crystal	symmetry	method	result
Ga2Se5	I4/m	HSE06 hybrid DFT	conventional cell volume (14 atoms) 357.5 Å³
Ga3Ni4Ge	No. 229	r2SCAN meta-GGA	volume of the unit cell (Z = 2) 192.2 Å³; volume per atom 12.01 Å³